First-principles data

DFT (PBE) predicts that elemental sulfur (P3121) (remark: doubtful) has a cell volume V (3 atoms) of 102.1 Å³ and a volume per atom of 34.03 Å³.

HSE06 hybrid DFT predicts that KPdRhF6 (P4mm) has a cell volume V of 142.2 Å³, a number of formula units Z of 1 and a volume per atom of 15.80 Å³.

r2SCAN+rVV10 predicts that Pb2CdO2Cl2 (C2/m) has a cell volume V (Z = 2) of 299.4 Å³.

DFT (PBEsol) gives KCuAl2Se4 (I-4) a cell volume V (16 atoms) of 394.5 Å³.

DFT-LDA predicts that Ca2AgIn (P4/mmm) has a cell volume V of 97.86 Å³ and a number of formula units Z of 1.

r2SCAN+rVV10 predicts that NaAc2Cu3O6 (C2/m) has a cell volume V of 325.9 Å³, a number of atoms in the cell of 24 and a volume per atom of 13.58 Å³.

DFT (PBEsol) gives InBNSb (P3m1) a cell volume V of 133.5 Å³ and a number of formula units Z of 2.

DFT-LDA predicts that C15b Laves phase MgSnCu4 has a cell volume V of 326.0 Å³, a number of atoms in the cell of 24 and a volume per atom of 13.58 Å³.

r2SCAN+rVV10 gives CdAlSbSe (Cc) a cell volume V of 454.7 Å³, a number of atoms in the cell of 16 and a volume per atom of 28.42 Å³.

r2SCAN meta-GGA predicts that LaScOTe2 (P4/nmm) has a cell volume V of 263.4 Å³, a number of atoms in the cell of 10 and a volume per atom of 26.34 Å³.

HSE06 hybrid DFT gives Ba3Cu6Si2Ge (C2/m) a cell volume V of 527.0 Å³, a number of formula units Z of 2 and a volume per atom of 21.96 Å³.

r2SCAN meta-GGA gives LaCoGe (P4/nmm) a cell volume V of 126.7 Å³ and a number of formula units Z of 2.